{"compound": "lutetium aluminum oxide LuAlO3", "space_group": "R-3c, #167", "method": "r2SCAN", "remark": "has imaginary modes", "frequency of the most unstable phonon mode [1/cm]": -74, "maximum phonon frequency [1/cm]": 793, "highest long-wavelength LO phonon frequency ω_LO [1/cm]": 793}
{"compound": "copper niobium nitride CuNbN2", "space_group": "R-3m, #166", "method": "r2SCAN", "remark": "has imaginary modes", "frequency of the most unstable phonon mode [1/cm]": -136, "maximum phonon frequency [1/cm]": 784}